{"formula": "Zr3Co3Ga3H2", "sg": "P-62m", "xc": "r2SCAN", "unit-cell volume [Å³]": 143.0, "number of atoms in the cell": 11}
{"formula": "MoTaNbC3", "sg": "P-3m1", "xc": "r2SCAN", "unit-cell volume [Å³]": 130.8, "number of formula units Z": 2}
{"formula": "Ca2Ga(CN2)2N", "sg": "Cmc21", "xc": "r2SCAN", "unit-cell volume (Z = 16) [Å³]": 2147}
{"formula": "NaCa2Nb3O10", "sg": "P4/mmm", "xc": "PBE", "unit-cell volume (16 atoms) [Å³]": 230.8}
{"formula": "TaS2", "sg": "P42/mnm", "xc": "r2SCAN", "unit-cell volume [Å³]": 120.9, "number of formula units Z": 2}
{"formula": "Zn6B2C3O3", "sg": "Pmm2", "xc": "PET-OMat-S (machine-learned potential)", "unit-cell volume [Å³]": 166.7, "number of formula units Z": 1}
{"formula": "Sr3AsCl3", "sg": "Pm-3m", "xc": "PET-OMAD-S (machine-learned potential)", "unit-cell volume [Å³]": 218.4, "number of atoms in the cell": 7, "volume per atom [Å³]": 31.20}
{"formula": "As2O2Se", "sg": "I4/mmm", "xc": "PBEsol", "unit-cell volume [Å³]": 139.4, "number of atoms in the cell": 10}
{"formula": "K3LuBr6", "sg": "R3", "xc": "r2SCAN+rVV10", "unit-cell volume (hexagonal axes) [Å³]": 1082, "number of atoms in the cell": 30}
{"formula": "CaLa4HgSe8", "sg": "I-4", "xc": "PBE+D3(BJ)", "unit-cell volume [Å³]": 728.6, "number of atoms in the cell": 28}
{"formula": "MgCd5Se6", "sg": "P3m1", "xc": "PBE+D3(BJ)", "unit-cell volume (Z = 1) [Å³]": 337.3, "volume per atom [Å³]": 28.11}
{"formula": "B1 LaSb", "xc": "r2SCAN", "unit-cell volume (8 atoms) [Å³]": 283.1}